Simulation summary

Crystal & Space group & Theory & r2SCAN band gap with spin-orbit coupling [eV] \\
\hline
Li4YSbO6 & C2 & r2SCAN with spin–orbit coupling & 4.17 \\
NaHgRhF6 & No. 163 & r2SCAN with spin–orbit coupling & 1.53 \\
Cs2NaIrH6 & No. 164 & r2SCAN with spin–orbit coupling & 2.67 \\
RbVO(P2O7) & No. 14 & r2SCAN with spin–orbit coupling & 2.20 \\